monoclinic Si2SeS3 (space group No. 8), sulfur vacancy, Wyckoff site 2a, x = 0.89, y = 0, z = 0.1 | HSE06 | transition level above valence band (0/-1): 3.33 eV | transition level below conduction band (0/-1): 0.16 eV